Computed values

Compound & Space group & Functional & Remark & Heat of formation [eV atom⁻¹] & lab value \\
\hline
cubic ZnSe & Fm-3m & r2SCAN+rVV10 & doubtful: it includes the strain energy of another functional's geometry & -0.5 & ZnSe (F-43m): formation enthalpy -163 kJ/mol (298 K) \\
monoclinic NaAcGeS4 & P21 & r2SCAN meta-GGA & - & -1.5 & - \\
monoclinic Rb2Cu2ZrS4 & C2/m & r2SCAN meta-GGA & - & -1.3 & - \\
tetragonal ZrNbCN & I41md & r2SCAN meta-GGA & - & -1.2 & - \\
monoclinic Ca(OH)2 & C2/c & r2SCAN+rVV10 & - & -2.0 & Ca(OH)2 (P-3m1): formation enthalpy -986.09 kJ/mol, or -2.044 eV/atom (single crystal, 298.15 K, solution calorimetry) \\
tetragonal KTlRuCl4 & I4mm & r2SCAN+rVV10 & - & -1.2 & - \\
rhombohedral MgAc2ZrO6 & R-3 & r2SCAN meta-GGA & - & -3.6 & - \\
tetragonal RbCaAs & P4/nmm & DFT-LDA & - & -0.9 & - \\